DFT results

Calculations on barium indate (Ba₂In₂O₅) [I4̄2m, tetragonal] with DFT-r2SCAN yield a lowest optical phonon at the zone centre (negative if imaginary) of 96.05 cm⁻¹, a mean electronic relative permittivity of 4.140, a long-wavelength refractive index (mean over directions) of 2.035 and a birefringence (extraordinary less ordinary index) of -0.032.
With PBEsol+DMFT at 600 K, paramagnetic, we obtain for copper metasilicate (CuSiO₃) [P2₁/m, monoclinic] a largest instantaneous local moment along one axis by DMFT of 0.94 μB and a paramagnet's largest lasting local moment along one axis by DMFT of 0.86 μB.
Calculations on Y2Ir3Ge [R-3m] with DFT-r2SCAN yield an interband ε2 (0.5 eV) of 65, an interband ε2 (0.75 eV) of 62, an interband ε2 (1 eV) of 41, an interband ε2 (1.25 eV) of 30, an interband ε2 (1.5 eV) of 26 and an interband ε2 (2 eV) of 23.
With DFT-r2SCAN, we obtain for Sc₇Al [Fm3̄m, cubic] a unscreened plasma energy of free electrons of 2.51 eV, a lowest plasmon of 13.19 eV, a plasmonic quality −ε1/ε2 at 633 nm of 0.65, a sunlight absorbed by an opaque piece of 39 %, a daylight through a 10 nm film of 37 % and a mean interband ε2 from 800 to 2500 nm of 47.
With DFT-r2SCAN, we obtain for Y3IrAu2In3 [P-62m] a colour CIELAB (L*) of 77, a colour CIELAB (a*) of -7, a colour CIELAB (b*) of 6 and a colour CIELAB (C*) of 9.
With r2SCAN+rVV10 and r2SCAN, we obtain for ScInS₃ [Cmc2₁, orthorhombic] a strongest infrared line of 251 cm-1, a strongest infrared line's intensity of 778 km/mol, a total infrared intensity of 2623 km/mol and a highest polar longitudinal frequency of 406 cm-1.
Calculations on CaGa [Cmcm, orthorhombic] with DFT-r2SCAN yield a volume of 25.7 Å³ per atom.
With DFT-r2SCAN, we obtain for Ta₇Fe₆(0001) [R3̄m, rhombohedral] (top layer Ta, then Ta and Ta) a work function of 4.33 eV.
With DFT (LDA), we obtain for the point defect Sn_Ga (site 4 of 4) in Ga₄Al₂P₃Sb₃ [P3m1, trigonal] (on 1 of 12 sublattice sites) a theoretical gap between filled and empty levels of 0.000 eV.
Calculations on TlNbO₄ [P2/c, monoclinic] with DFT-PBEsol yield a lowest optical phonon at the zone centre (negative if imaginary) of 81.79 cm⁻¹, a mean electronic relative permittivity of 6.573 and a long-wavelength refractive index (mean over directions) of 2.564.
Calculations on C₄H₁₆CoN₁₁O₃ [C2/c, monoclinic] with DFT-r2SCAN yield a r2SCAN gap without the coupling of 2.28 eV.
Calculations on Hf2Cu2Si2AsP [P4mm] with PET-OMat-S (machine-learned potential) yield a volume of 15.6 Å³ per atom.